Calculated properties

IrK3O4 (I4/mmm) by r2SCAN meta-GGA => asymptotic Curie temperature 0.038 K
CoNb15 (Cmmm), +0.8% uniaxial strain along [010] by r2SCAN meta-GGA => volume per atom 17.5 Å³ per atom
cubic SrF2 (Fm-3m) by DFT (PBEsol) (remark: of the electrons alone, at long wavelengths) => refractive index (RI) 1.51, birefringence Δn 0.000; vs experiment: refractive index = 1.43 (single crystal, at 1064 nm)
PbBPO5 (P3221) by DFT (PBEsol) => heat of formation -2.20 eV/atom